Computed values

r2SCAN-L predicts that a neutral Mg vacancy in Mg2Ni3B (R-3m) (24-atom cell, from the pure elements) (remark: doubtful: it includes the strain energy of another functional's geometry) has a formation energy of 1.42 eV. r2SCAN+rVV10 predicts that a neutral S monovacancy in ordered SrTe0.75S0.25 (P2/c, monoclinic) (S-rich) has a formation energy of 5.28 eV. r²SCAN gives a neutral Zn monovacancy in ordered Mg0.9375Zn0.0625O (P4/mmm, tetragonal) (Zn-rich) a formation energy of 5.97 eV. r2SCAN+rVV10 gives a neutral Te monovacancy in ordered Cd0.75Zn0.25Te (I-42m, tetragonal) (Te-rich) a formation energy of 2.73 eV. LDA gives a neutral Se monovacancy (site 3 of 7) in Ga6In2Se7S (P3m1, trigonal) (48-atom cell, from the pure elements) (remark: doubtful: it includes the strain energy of another functional's geometry) a formation energy of 3.04 eV. LDA predicts that a neutral Hg vacancy (site 1 of 5) in CdHg5Te6 (P3m1) (36-atom cell, from the pure elements) (remark: doubtful: it includes the strain energy of another functional's geometry) has a formation energy of 1.96 eV. PET-OMAD-S (machine-learned potential) predicts that a neutral Ge monovacancy in Ga2GeBi (I-42d, tetragonal) (32-atom cell, from the pure elements) has a formation energy of 1.15 eV. r²SCAN gives neutral interstitial Ne in Hg2Cd4S5Se (P3m1, trigonal) (36-atom cell, from the pure elements) a formation energy of 0.60 eV.